{"formula": "NiIr3O6", "sg": "P2/m, No. 10", "xc": "HSE06", "largest sphere-integrated Ni moment magnitude [μ_B]": 1.70, "largest sphere-integrated Ir moment magnitude [μ_B]": 0.35}
{"formula": "Ba3CuPtO6", "sg": "C2/c, No. 15", "xc": "HSE06", "largest sphere-integrated Cu moment magnitude [μ_B]": 0.71}
{"formula": "CoI2F2", "sg": "Cmmm", "xc": "HSE06", "largest sphere-integrated Co moment magnitude [μ_B]": 2.80, "largest sphere-integrated I moment magnitude [μ_B]": 0.27, "largest sphere-integrated F moment magnitude [μ_B]": 0.19}
{"formula": "ZrTiF6", "sg": "R-3m", "xc": "HSE06", "largest sphere-integrated Ti moment magnitude [μ_B]": 1.40}
{"formula": "Sc4NTe3", "sg": "Cmmm", "xc": "HSE06", "largest sphere-integrated Sc moment magnitude [μ_B]": 0.10}
{"formula": "CsCaUCl6", "sg": "P-31c, No. 163", "xc": "HSE06", "largest sphere-integrated U moment magnitude [μ_B]": 2.72}
{"formula": "C32H28Cu2N4O12", "sg": "P-1", "xc": "HSE06", "largest sphere-integrated Cu moment magnitude [μ_B]": 0.75}
{"formula": "CoCrO4", "sg": "I41md", "xc": "HSE06", "largest sphere-integrated Cr moment magnitude [μ_B]": 1.76, "largest sphere-integrated Co moment magnitude [μ_B]": 0.56, "largest sphere-integrated O moment magnitude [μ_B]": 0.14}
{"formula": "NiTe5", "sg": "Cmmm", "xc": "HSE06", "largest sphere-integrated Ni moment magnitude [μ_B]": 0.43}
{"formula": "Li3V2O4F2", "sg": "P21/m", "xc": "HSE06", "largest sphere-integrated V moment magnitude [μ_B]": 1.49}
{"formula": "Ca2TaVO6", "sg": "P-1, No. 2", "xc": "HSE06", "largest sphere-integrated V moment magnitude [μ_B]": 1.52}
{"formula": "Li2SrMnCl8", "sg": "P-1, No. 2", "xc": "HSE06", "largest sphere-integrated Mn moment magnitude [μ_B]": 3.17}
{"formula": "Fe2InI6Cl2", "sg": "P1, No. 1", "xc": "HSE06", "largest sphere-integrated Fe moment magnitude [μ_B]": 3.76, "largest sphere-integrated Cl moment magnitude [μ_B]": 0.20, "largest sphere-integrated I moment magnitude [μ_B]": 0.10}
{"formula": "SrNiSi2O6", "sg": "C2/c, No. 15", "xc": "HSE06", "largest sphere-integrated Ni moment magnitude [μ_B]": 1.74}
{"formula": "MnPdO4", "sg": "C2/m, No. 12", "xc": "HSE06", "largest sphere-integrated Mn moment magnitude [μ_B]": 2.72}
{"formula": "ZnNiMnF6", "sg": "P-31c", "xc": "HSE06", "largest sphere-integrated Mn moment magnitude [μ_B]": 4.32, "largest sphere-integrated Ni moment magnitude [μ_B]": 1.75}
{"formula": "KCoBr2F", "sg": "P21/m", "xc": "HSE06", "largest sphere-integrated Co moment magnitude [μ_B]": 2.51}
{"formula": "Ag2CuP2O7", "sg": "C2/c, No. 15", "xc": "HSE06", "largest sphere-integrated Cu moment magnitude [μ_B]": 0.77}
{"formula": "CuZn3Se4", "sg": "P-43m, No. 215", "xc": "HSE06", "largest sphere-integrated Cu moment magnitude [μ_B]": 0.19}
{"formula": "KPbVBr6", "sg": "P-31c, No. 163", "xc": "HSE06", "largest sphere-integrated V moment magnitude [μ_B]": 1.85}
{"formula": "W2(HPO4)3(PO4)", "sg": "P1, No. 1", "xc": "HSE06", "largest sphere-integrated W moment magnitude [μ_B]": 0.91}
{"formula": "K2NbCl4F2", "sg": "C2/m, No. 12", "xc": "HSE06", "largest sphere-integrated Nb moment magnitude [μ_B]": 0.42}
{"formula": "CsNpVBr6", "sg": "P312", "xc": "HSE06", "largest sphere-integrated Np moment magnitude [μ_B]": 3.77, "largest sphere-integrated V moment magnitude [μ_B]": 2.59}
{"formula": "FrBa2Ni2F9", "sg": "R3m, No. 160", "xc": "HSE06", "largest sphere-integrated Ni moment magnitude [μ_B]": 1.75}